DFT results

At the DFT-r2SCAN level, Ca₃Zn₂Si₄ (C2/m) shows an unscreened free-electron (Drude) plasma energy of 2.72 eV, a minimum unscreened plasma energy over polarizations of 1.29 eV, a lowest plasmon energy of 13.94 eV, a solar absorptivity of the opaque material of 56 %, a luminous transmittance of a 10 nm thick film of 29 % and a width of the hyperbolic frequency range of 0.14 eV.

At the TM level, Gd₂Pt₅Si₂ (P4/mmm) shows a V/N of 17 A^3/atom.

According to DFT-r2SCAN, Sr₂Zn₃GaGe₄ (P4̄m2) has a wavelength of the reflectance dip of 720 nm and a reflectance at the dip of 50 %.

At the r²SCAN+rVV10 level, MnSe₂ (R3̄m) shows a formation energy of -0.7 eV atom⁻¹. In the lab, MnSe2 (Pa-3) shows a formation enthalpy of -40 kcal/mol, or -0.578 eV/atom.

According to r²SCAN+rVV10, aluminum (100) grown on antimony trisulfide (100) has a minimum interfacial distance of 2.27 Å and an interface dipole potential step ΔV of -0.09 eV.

At the DFT-r2SCAN level, LaPdTl (P6̄2m) shows a reflectivity at 450 nm of 43 %, a reflectivity at 550 nm of 52 %, a reflectivity at 633 nm of 56 % and a reflectivity at 650 nm of 56 %.

At the DFT-HSE06 level, V₆AlSn (Pm3̄) (remark: doubtful: the cells may be in different spin or electronic states, so their differences needn't come from the stated change) shows a DOS within ~0.2 eV of E_F of 0.384 states/eV per atom.

At the DFT-HSE06 level, MgSe₂ (P6₃/mmc) shows a calculated bandgap of 0.7 eV.

According to DFT-PBEsol, CaIn₃ (Pm3̄m) has a V/N of 25 A^3/atom.

At the DFT-r2SCAN level, RbLa₂C₆O₆N₆Cl (P6₃/m) shows a Rb 4p PDOS per atom integrated over occupied states of 6.0, an occupied Rb 4p band center relative to the valence band maximum of -8.55 eV, a La 5d PDOS per atom integrated over occupied states of 1.1, an occupied La 5d band center relative to the valence band maximum of -2.57 eV, a La 4f PDOS per atom integrated over occupied states of 0.2 and an occupied La 4f band center relative to the valence band maximum of -1.54 eV.

According to r²SCAN+rVV10 and HSE06, PaBr₄ (I4₁/amd) (remark: has imaginary modes) has an electronic dielectric constant of 4.39, an ionic dielectric constant of 7.80, a refractive index n of 2.10, a birefringence Δn of 0.152, an optical reflectivity at photon energies below E_g of 0.125 and an electronic polarizability of 19.8 Å³ per formula unit.

According to DFT-r2SCAN, Mg6RhAu3 (P21/m) has an EFG V_zz (Rh) of -1.09 ×10²¹ V/m² and an electric field gradient asymmetry η at the rhodium nucleus of 0.92.

At the r²SCAN+U level, Sr₃CaNi₂W₂O₁₂ (P1) (remark: without LO-TO splitting) shows a highest Γ-point phonon frequency of 843 1/cm.

According to HISS, Mg₅O₂Te₃ (I4̄m2) has a bulk modulus of 62 GPa.

At the DFT-r2SCAN level, Ti₃N₂O (C2/m) shows a Debye temperature Θ_D from the average sound velocity of 833.6 K.

At the DFT-r2SCAN level, SrRhPdSn₂ (I4̄m2) shows an interband imaginary permittivity ε″ at 0.5 eV of 70, an interband imaginary permittivity ε″ at 0.75 eV of 31, an interband imaginary permittivity ε″ at 1 eV of 16, an interband imaginary permittivity ε″ at 1.25 eV of 11, an interband imaginary permittivity ε″ at 1.5 eV of 12 and an interband imaginary permittivity ε″ at 2 eV of 7.7.

According to DFT-r2SCAN, a nitrogen atom occupying an oxygen lattice site (5-fold site) in LaFeO₃ (Pnma) (substitution level 1/24) has a DOS within ~0.4 eV of E_F of 0.322 states/eV per atom, a spin polarization near E_F of -36.73 %, a total spin magnetic moment of the cell of 31.56 μB and a largest single-site spin moment (m_max) of 3.590 μB.

At the DFT-r2SCAN level, Ru2HfSn (P4/mmm) shows a ρ × λ (worst axis) of 429 ×10⁻¹⁶ Ω m².

At the DFT-HSE06 level, Cu2InAlS4 (I-42m) (-1.5% uniaxial strain along [001]) shows a lowest zone-centre optic mode frequency (negative when imaginary) of 74.95 1/cm.

At the r²SCAN + spin-orbit coupling level, orthorhombic antiperovskite Ba₃GeO (remark: The undoped crystal's own electrons and holes change the coefficient by 10 μV/K or more up to 10¹⁹ per cm³ at 600 K and up to 10²⁰ at 900 K, and the second set's often at heavier doping and lower temperature too. Those values hang on the gap, and on giving electrons and holes the same relaxation time. r2SCAN usually makes a gap too narrow. HSE06 gives these bands a gap of 0.57 eV) shows a Seebeck tensor component S_aa at 300 K without doping of -121 μV/K, a Seebeck tensor component S_aa at 600 K without doping of -47 μV/K, a Seebeck tensor component S_aa at 900 K without doping of -49 μV/K, an intrinsic Seebeck coefficient along the b axis at 300 K of -423 μV/K, an intrinsic Seebeck coefficient along the b axis at 600 K of -152 μV/K and an intrinsic Seebeck coefficient along the b axis at 900 K of -72 μV/K.

According to DFT-r2SCAN, Ta₁₄AuS₂ (R3̄) has a volume-normalised absorption cross-section of a small spherical particle in water over 400–700 nm of 11 μm²/μm³ and a volume-normalised absorption cross-section of a small spherical particle in water over 700–1350 nm of 3.8 μm²/μm³.

According to DFT-r2SCAN, YSiO2N (Cmcm) has an electron m* (∥ a) of 0.48 m₀, an electron m* (∥ b) of 0.52 m₀ and an electron effective mass along the c axis of 0.59 m₀.

According to DFT-r2SCAN, LuPb3 (Pm-3m) has a mean net atomic charge of Lu from Bader analysis of 1.48 e and a mean net atomic charge of Pb from Bader analysis of -0.49 e.

At the r²SCAN+rVV10 level, Pb(AsF₆)₂ (P4̄m2) shows a formation energy of -2.4 eV atom⁻¹.

According to DFT-r2SCAN, a La₃Gd₅O₁₂(111) slab (I2₁2₁2₁) (top layer 2 O, then O, from the bulk band edges) has a surface EA of 1.5 eV.

According to r²SCAN+U, Cr₃Nb₆O₁₁ (P3̄m1) has a ħω_p of 1.10 eV, a Fermi-surface rms average of v_F of 1.51 ×10⁵ m/s, a λ × ρ_0 of 71.0 ×10⁻¹⁶ Ω m², a lowest Drude plasma frequency of 0.74 eV, an ω_p,max of 1.24 eV and a ρ_0λ along the best axis of 58.9 ×10⁻¹⁶ Ω m².

At the r²SCAN+rVV10 level, WMo₂Te₂Se₄ (P3m1) shows a hole eff. mass (ab plane) of 0.73 m₀.

At the PBEsol+DMFT level, Fe2S3N (C2/m) (C2/m order with 50% unlike pairs) shows a maximum long-time d-shell magnetic moment in the paramagnetic phase of 0.327 μB, a largest instantaneous d-shell magnetic moment of 1.608 μB and a quasiparticle mass enhancement of 1.507.

At the r²SCAN+U level, Fe(SeO₃)F (P2₁/c) (calculated at 600 K) shows a frequency ω at which the normalized cumulative κ_L reaches 50% of 52 1/cm and a frequency ω at which the normalized cumulative κ_L reaches 90% of 217 1/cm.

At the DFT-r2SCAN level, type-I clathrate Ba₄Au₃Ge₂₀ shows a formation energy of -0.4 eV atom⁻¹.

According to DFT-r2SCAN, Cu2Au2Ga (C2/c) has a partial DOS of Cu 3d states at E_F per eV and Cu atom of 0.093, a partial DOS of Au 5d states at E_F per eV and Au atom of 0.081, a partial DOS of Ga 4s states at E_F per eV and Ga atom of 0.11 and a partial DOS of Ga 4p states at E_F per eV and Ga atom of 0.39.

At the r²SCAN+rVV10 shifted to the HSE06 gap level, RbAgBrF (P-6m2) shows an E_onset (direct absorption, α = 1/μm) of 3.23 eV, a calculated absorption onset energy minus bandgap of 0.43 eV, an E_onset (direct absorption, α = 10/μm) of 4.78 eV, an absorption coefficient at 589 nm from direct transitions of 0.00 per μm and a η_max of an ideal 0.5 μm thick solar cell (direct transitions only) of 2.1 %.